First-principles data

We ran r²SCAN+rVV10 with HSE06 band edges on Rh(001) in contact with YPO$_4$(100) (zircon structure) and found that its electron barrier is 4.01 eV.

When a (001) slab of tetragonal Sr$_2$Cu$_2$CoO$_2$S$_2$ [I4/mmm, No. 139] (terminated by half a plane of Cu, with S beneath) is calculated with r2SCAN, the calculated gap at face is 1.36 eV.

When CsTl2NbBr8 [P2/m] is calculated with r2SCAN, the r2SCAN gap without the coupling is 0.79 eV.

We ran r2SCAN on tetragonal LaYSbO$_2$ [I4mm, No. 107] and found that its electrons per atom (filled shells, La 5d) is 1.4, its band centre from the Fermi level (filled shells, La 5d) is -4.00 eV, its electrons per atom (filled shells, La 4f) is 0.2, its band centre from the Fermi level (filled shells, La 4f) is -3.33 eV, its electrons per atom (filled shells, Y 4d) is 1.4 and its band centre from the Fermi level (filled shells, Y 4d) is -4.01 eV.

We ran r2SCAN on triclinic Bi$_6$O$_5$F$_8$ [P1, No. 1] and found that its distance to the next valence band is 0.09 eV.

We ran r²SCAN+rVV10 on Fe2P-type BaI$_2$ and found that its vibrational free energy (50 K) is 10 meV/atom, its vibrational free energy (100 K) is -1 meV/atom, its vibrational free energy (200 K) is -39 meV/atom, its vibrational free energy (298 K) is -90 meV/atom, its vibrational free energy (600 K) is -290 meV/atom and its vibrational free energy (1000 K) is -616 meV/atom.

When orthorhombic GdRuGe [Pnma, No. 62] is calculated with r2SCAN, the calculated band gap is 0.00 eV.

We ran r2SCAN on monoclinic Co$_4$Al$_5$Si [C2/m, No. 12] and found that its net magnetic moment is 0.00 μB per atom.

We ran PBEsol on monoclinic Ir$_2$As$_2$TeSe [P2$_1$, No. 4] and found that its bulk modulus is 165 GPa.

We ran r2SCAN on rhombohedral CaY$_3$Al$_8$ [R3m, No. 160] (-1% biaxial strain in the (0001) plane) and found that its lattice constant a is 5.520 Å, its lattice constant c is 27.38 Å, its density is 3.604 g/cm³, its mean distance to the nearest neighbour is 2.916 Å, its shortest distance from Al to its first shell of neighbours is 2.749 Å and its longest distance from Al to its first shell of neighbours is 2.801 Å.

We ran r2SCAN on rhombohedral PbCd$_2$HfO$_6$ [R3, No. 146] and found that its nearest neighbours (Hf–O) is 2.05 Å, its nearest neighbours (Pb–O) is 2.14 Å and its nearest neighbours (Cd–O) is 2.21 Å.

We ran r²SCAN+rVV10 on a-Ga$_2$O$_3$–SnO$_2$–ZnO (24.2 mol% Ga$_2$O$_3$, 48.4 mol% SnO$_2$, 27.3 mol% ZnO) (remark: a learned potential made the glass; this method failed its lab check; its conductivities tend to be low) and found that its Allen-Feldman thermal conductivity at 300 K is 0.833 W/(m K) and its thermal diffusivity at 300 K is 0.320 mm²/s.

When orthorhombic Ca$_2$CdZnSe$_4$ [Pmm2, No. 25] is calculated with SCAN0, the calculated band gap is 3.40 eV.

We ran r²SCAN shifted to the HSE06 gap on monoclinic Li$_2$NdPmSe$_4$ [P2/m, No. 10] and found that its refractive index at long wavelengths is 2.51, its electronic permittivity is 6.28, its refractive index at 589 nm is 2.72, its birefringence at long wavelengths is 0.109, its birefringence at 589 nm is 0.144 and its onset of direct absorption at 1 per μm is 3.08 eV.

When the Fe$_\text{i}$ defect in AlN is calculated with r²SCAN with HSE06 band edges, the zero phonon line (hole capture at charge 0) is 3.81 eV, the relaxation energy (hole capture at charge 0) is 1.27 eV, the mean phonon energy (hole capture at charge 0) is 61 meV, the lower bound on the Huang Rhys factor (hole capture at charge 0) is 20.6 and the emission peak if radiative (hole capture at charge 0) is 2.54 eV.

When cubic La$_4$RhAl$_{12}$ [Im-3m, No. 229] is calculated with r2SCAN, the formation energy is -0.50 eV per atom.

We ran GW (G₀W₀@r²SCAN) on YSc5N6 [C2/m] and found that its calculated band gap is 1.14 eV.

When the H$_\text{i}$ defect in rhombohedral ZnAlAsS [R3m, No. 160] is calculated with r²SCAN with HSE06 band edges, the transition level above valence band (+1/-1) is 1.07 eV and the transition level below conduction band (+1/-1) is 1.20 eV.

We ran PBEsol on the Si$_\text{Ge}$ defect in orthorhombic Fe$_2$Pt$_5$Ge [Pbam, No. 55] (1 in 4) and found that its density of states within about 0.4 eV of the Fermi level is 1.032 states/eV per atom, its net spin moment of the cell is 0.000 μB and its largest spin moment on one atom is 3.097 μB.

When monoclinic Ag$_2$B$_2$TeS$_2$Se [C2, No. 5] (+3.6% biaxial strain in the (001) plane, other dimensions held) is calculated with RS-DDH, the calculated band gap is 2.02 eV.

We ran r²SCAN+rVV10 on the 119Sn nuclear gamma resonance (NGR) spectrum of orthorhombic SrSnSb [Cmcm, No. 63] and found that its isomer shift against CaSnO3 or SnO2 (Sn) is 2.48 mm/s, its quadrupole splitting (Sn) is -1.05 mm/s, its field gradient Vzz (Sn) is 12.4 ×10²¹ V/m² and its field gradient's asymmetry (Sn) is 0.41.

We ran HSE06@PBE on SnGe2SeTe2 [Cm] (-1.5% uniaxial strain along [010]) and found that its calculated smallest direct gap is 0.719 eV.

When Ba2Zn2P3 [C2/m] is calculated with r²SCAN+rVV10, the volume is 24.2 Å³ per atom.

When monoclinic Rb$_2$Pu$_2$ZrSe$_6$ [C2/m, No. 12] is calculated with r²SCAN+rVV10, the energy above hull is 5 meV/atom, the cohesive energy is 4.59 eV/atom, the density is 5.70 g/cm³ and the formation energy with spin-orbit coupling is -1.733 eV/atom.

When ScMoFe4 [F-43m] is calculated with r2SCAN, the states at the Fermi level per eV per atom of its element (Sc 3d) is 0.73, the states at the Fermi level per eV per atom of its element (Mo 4d) is 2.65 and the states at the Fermi level per eV per atom of its element (Fe 3d) is 0.65.

We ran r2SCAN on monoclinic NaLaMgPoO$_6$ [P2$_1$/m, No. 11] and found that its energy above hull is 10 meV/atom, its cohesive energy is 4.76 eV/atom, its density is 6.33 g/cm³ and its formation energy with spin-orbit coupling is -2.092 eV/atom.

We ran r2SCAN on orthorhombic CaZr$_2$TeO$_8$ [Cmmm, No. 65] (at 300 K) and found that its lattice thermal conductivity is 10 W/(m K), its isotopically pure lattice thermal conductivity is 11 W/(m K), its lattice thermal conductivity in 100 nm grains is 6.8 W/(m K), its lattice thermal diffusivity is 4.3 mm²/s, its isochoric heat capacity is 2.44 MJ/(m³ K) and its heat capacity weighted anharmonic linewidth percent of frequency is 2.8.

We ran r²SCAN+rVV10 on the tetragonal SnO$_2$(100)/cubic Ge(110) interface and found that its work of separation is 1.56 J/m², its shortest distance across is 1.82 Å and its interface dipole is 1.07 eV.

We ran PBEsol on tetragonal TaNi [P4/mmm, No. 123] and found that its volume is 13.8 Å³ per atom.

When trigonal Ca$_3$Ga$_3$Sn$_2$VO$_{14}$ [P321, No. 150] (on the lattice of Ca3Al3Sn2VO14) is calculated with HSE06, the calculated band gap is 3.23 eV.

When cubic LuInF$_6$ [Fm-3m, No. 225] is calculated with r²SCAN shifted to the HSE06 gap, the refractive index at long wavelengths is 1.38, the electronic permittivity is 1.90, the refractive index at 589 nm is 1.38, the Abbe number is 100, the onset of direct absorption at 1 per μm is 8.16 eV and the calculated onset above band gap is 0.21 eV.

When C13H11Br2N2Sb [Cm] (-0.8% biaxial strain in the (001) plane) is calculated with PBEsol (remark: doubtful), the mean electron effective mass is 3.32 electron masses.